Computed values

pyrochlore lanthanum zirconate
functional: r2SCAN shifted to the HSE06 gap
onset of direct absorption at 10 per μm: 6.40 eV
direct absorption at 589 nm: 0.00 per μm
efficiency of an ideal solar cell 0.5 μm thick by direct absorption: 0.0 %

La<sub>2</sub>PtCu (Amm2, #38)
functional: r²SCAN
field gradient Vzz (Cu): 3.40 ×10²¹ V/m²
field gradient's asymmetry (Cu): 0.73
quadrupole coupling size (Cu): 18.1 MHz
highest NQR line (Cu): 9.82 MHz

tungsten monohydride (P6<sub>3</sub>/mmc, #194)
functional: r2SCAN + spin-orbit coupling
remark: The undoped crystal's own electrons and holes change the coefficient by 10 μV/K or more up to 10²¹ per cm³ at 300 K, up to 10²¹ at 600 K and up to 10²¹ at 900 K, and the second set's often at heavier doping and lower temperature too. Those values hang on the overlap, and on giving electrons and holes the same relaxation time. r2SCAN can close a real gap
undoped conductivity over relaxation time (a, 300 K): 210 ×10¹⁸ per Ω m s
undoped conductivity over relaxation time (a, 600 K): 220 ×10¹⁸ per Ω m s
undoped conductivity over relaxation time (a, 900 K): 220 ×10¹⁸ per Ω m s
undoped conductivity over relaxation time (c, 300 K): 680 ×10¹⁸ per Ω m s
undoped conductivity over relaxation time (c, 600 K): 700 ×10¹⁸ per Ω m s
undoped conductivity over relaxation time (c, 900 K): 710 ×10¹⁸ per Ω m s

Na2Au (I4/mcm)
functional: r2SCAN, harmonic
top of the phonon spectrum by r2SCAN: 190 cm⁻¹
lowest phonon among the waves that double the cell (negative if imaginary) by r2SCAN: 23 cm⁻¹
ratio of the lowest phonon gap's upper edge to its lower (1 if there is no gap) by r2SCAN: 1
root-mean-square displacement of Au along one axis at 0 K by r2SCAN: 0.03981 Å
mean frequency of Au's vibrations by r2SCAN: 66 cm⁻¹
mean force constant of Au by r2SCAN: 62 N/m

CaNi<sub>3</sub>Si<sub>2</sub> (P6/mmm, #191)
functional: r²SCAN
elastic constant (C11): 205 GPa
elastic constant (C12): 77.8 GPa
elastic constant (C13): 109 GPa
elastic constant (C33): 312 GPa
elastic constant (C44): 94.6 GPa

Y<sub>6</sub>N<sub>3</sub>SeS<sub>2</sub> (C2/m, #12)
functional: r²SCAN
states at the Fermi level per eV per atom of its element (Y 4d): 0.56
states at the Fermi level per eV per atom of its element (N 2p): 0.066
states at the Fermi level per eV per atom of its element (Se 4p): 0.078
states at the Fermi level per eV per atom of its element (S 3p): 0.071

alpha-aluminum oxide, Mg<sub>Al</sub>-Mg<sub>Al</sub> complex
functional: HSE
remark: the host may rearrange around Mg_Al–Mg_Al(+2)
binding energy (positive if they attract) (Fermi level at the valence band's top): -0.06 eV

YCoAg (Cmcm, #63)
functional: r²SCAN
elastic constant (C11): 84.6 GPa
elastic constant (C12): 57.6 GPa
elastic constant (C13): 54.3 GPa
elastic constant (C22): 140 GPa
elastic constant (C23): 54.5 GPa
elastic constant (C33): 119 GPa

Y2BrCl2 (C2/m)
functional: r2SCAN+rVV10 shifted to the HSE06 gap
refractive index at 589 nm (at 9° from a): 1.78
refractive index at 589 nm (along b): 2.57
refractive index at 589 nm (nearly perpendicular to the ab plane): 2.78

Hg<sub>7</sub>S<sub>2</sub>Se<sub>2</sub>Te<sub>3</sub> (R3m, #160)
functional: GGA-PBEsol
bulk modulus: 48 GPa

Th<sub>3</sub>Sb<sub>2</sub>N<sub>2</sub> (C2/m, #12)
functional: HSE
calculated least direct gap: 0.72 eV
calculated band gap with spin-orbit coupling: 0.08 eV
calculated least direct gap with spin-orbit coupling: 0.49 eV

Yb<sub>5</sub>Pb<sub>3</sub> (P6<sub>3</sub>/mcm, #193), dilute limit of La doping
functional: r²SCAN
remark: it replaces Yb; with a chemical potential of -0.55 eV for the replaced atom
heat of solution from its element: -0.82 eV

Re (10-10) on a LaSb<sub>5</sub>O<sub>12</sub> (10-11) substrate
functional: r2SCAN+rVV10 with HSE06 band edges
remark: this method failed a lab check: a barrier's change between two metals on one substrate
electron barrier: 1.03 eV
hole barrier: 3.67 eV

Sc<sub>2</sub>TiIn<sub>3</sub> (Cmmm, #65)
functional: r²SCAN
field gradient Vzz (Ti): -0.36 ×10²¹ V/m²
field gradient's asymmetry (Ti): 0.80
quadrupole coupling size (Ti): 2.17 MHz
highest NQR line (Ti): 0.433 MHz

W<sub>3</sub>Co<sub>3</sub>Pt<sub>2</sub> (Pmm2, #25)
functional: PBEsol+DMFT
largest lasting moment of a d shell in the paramagnet: 0.887 μB
largest instantaneous moment of a d shell: 1.656 μB
mass enhancement of the quasiparticles: 1.991

CoNi<sub>6</sub>Sb (P4/mmm, #123)
functional: r²SCAN
magnetic moment: 0.00 μB per atom